{"formula": "Ca3LaRh intermetallic", "sg": "C2/m, #12", "xc": "r2SCAN meta-GGA", "remark": "metallic, and in good metals electrons carry most of the heat", "Pugh's ratio B/G": 1.94, "longitudinal sound velocity [km/s]": 3.50, "S-wave velocity VS [km/s]": 1.93, "average sound speed v_avg [km/s]": 2.15, "θD [K]": 196, "glass limit of κ_lat [W/m·K]": 0.38}
{"formula": "Zr4Ga3", "sg": "P6/mmm", "xc": "r2SCAN meta-GGA", "remark": "metallic, and in good metals electrons carry most of the heat", "Pugh's ratio B/G": 1.31, "longitudinal sound velocity [km/s]": 5.73, "S-wave velocity VS [km/s]": 3.53, "average sound speed v_avg [km/s]": 3.89, "θD [K]": 434, "glass limit of κ_lat [W/m·K]": 1.0}